Calculations on Zn2GeTe4 (I-42m, No. 121) (at T = 300 K) with r2SCAN+rVV10 yield a lattice thermal conductivity (kL) of 4.5 W/(m K), a lattice thermal conductivity κl in the absence of isotopic disorder of 4.6 W/(m K), a lattice thermal conductivity at a crystallite size of 100 nm of 2.4 W/(m K), a lattice thermal diffusivity αL of 3.4 mm²/s, a ρc_v of 1.32 MJ/(m³ K) and a heat-capacity-weighted anharmonic phonon linewidth as a percentage of frequency of 1.1.